Calculated properties

r2SCAN meta-GGA gives boron oxide in Pbcn a conventional cell volume (20 atoms) of 149.6 Å³ and a volume per atom of 7.480 Å³.

GGA-PBEsol gives Zn3HfTi2N6 in C2/m a conventional cell volume of 242.8 Å³, a number of atoms in the cell of 24 and a volume per atom of 10.12 Å³.

CHGNet 0.3.0 (machine-learned potential) predicts that strontium in Im-3m has a conventional cell volume of 108.0 Å³, a number of atoms in the cell of 2 and a volume per atom of 54.00 Å³.

r2SCAN meta-GGA gives SrCuBe2F8 in C2/m a conventional cell volume of 299.3 Å³, a number of formula units Z of 2 and a volume per atom of 12.47 Å³.